DFT results

[r2SCAN+rVV10] LuInS₂ in R3̄m: mass density = 6.09 g/cm^3, decomposition energy (negative if stable) = 51 meV per atom, atomisation energy per atom = 4.93 eV/atom
[r²SCAN] Ca6PtCd3 in Immm: net spin moment = 0.00 μB/atom
[GGA-PBEsol] KH₂OBr₃ in Pc: lattice parameter a = 4.401 Å, b lattice parameter = 9.193 Å, unit-cell parameter c = 8.760 Å, mass density = 3.033 g/cm^3, average distance from each atom to its closest neighbor = 1.859 Å, lattice angle β of the conventional cell = 113.5 deg
[GGA-PBEsol] magnesite (MgCO3) in R-3c, at 6 GPa: relative change in volume ΔV/V0 = -4.775 %
[r²SCAN] DyIr₃B₂(101̄1) surface in P6/mmm: specific surface energy = 1.98 J m-2
[r2SCAN+rVV10] Mn2NBr in P4/mmm: largest atomic magnetic moment = 3.57 Bohr magnetons, μ0M = 0.00 T, energy of the lowest non-ferromagnetic order relative to the ferromagnetic state = -341 meV per magnetic atom
[GGA-PBE] Sc₅AlN₆ in P31m: directionally averaged hole effective mass (harmonic mean) = 0.382 m_0, Voigt–Reuss–Hill shear modulus = 68.74 GPa, VRH-averaged elastic modulus E = 180.4 GPa, max. Γ phonon freq. (computed cell) = 647.4 cm^-1, Voigt-Reuss-Hill Poisson ratio ν_VRH = 0.312, vL (polycrystal) = 8.401 km/s
[r²SCAN] NaMn₄P₃ in P4/mmm: mass density = 3.76 g/cm^3, decomposition energy (negative if stable) = 46 meV per atom, atomisation energy per atom = 3.59 eV/atom
[PBEsol+DMFT at 600 K, paramagnetic] La₂YMn₃P₃O₃ in Cmme: largest equal-time local moment ⟨m_z²⟩^(1/2) from dynamical mean-field theory (DMFT) = 4.46 Bohr magnetons, largest persistent on-site moment along one axis in the paramagnetic DMFT solution = 4.4 Bohr magnetons, theoretical energy gap of the paramagnetic state from dynamical mean-field theory = 0.8 eV
[GGA-PBEsol] K4Mg4SbP3 in I4mm: mass density = 2.459 g/cm^3, average distance from each atom to its closest neighbor = 2.909 Å, lattice parameter a = 6.389 Å, unit-cell parameter c = 15.49 Å, average distance between Sb and its 4 nearest neighbours = 2.869 Å, average distance between P and its 4 nearest neighbours = 2.640 Å
[r²SCAN] Ca₂Ru₃Rh₃B₄ in P6/mmm (remark: the magnetic order is undecided): largest atomic magnetic moment = 0.34 Bohr magnetons, μ0M = 0.09 T, magnitude of the spin polarisation of the Fermi-level density of states = 50 %, energy of the lowest non-ferromagnetic order relative to the ferromagnetic state = 4 meV per magnetic atom
[r2SCAN+rVV10] Zr₅RuSn₂ in I4/mcm: mass density = 7.60 g/cm^3, decomposition energy (negative if stable) = 76 meV per atom, atomisation energy per atom = 5.99 eV/atom, Fermi-level density of states = 0.84 per eV per atom
[r2SCAN+U] BaLu2NiO5 in Immm: formation enthalpy = -3.11 eV/atom
[r2SCAN+rVV10] Ge₂SeI₂ in Cm: volume = 29.9 Å³/atom
[vdW-DF-cx] CdInS2Cl in P3m1: exfoliation energy (E_exf) = 15.5 meV Å⁻², EA of the isolated monolayer = 5.51 eV
[r2SCAN with spin-orbit coupling, self-consistent] Ir₂FeAl in P4/mmm: self-consistent r2SCAN magnetocrystalline anisotropy constant K = 7.84 MJ/m³, MAE per magnetic atom (r2SCAN, self-consistent) = 0.881 meV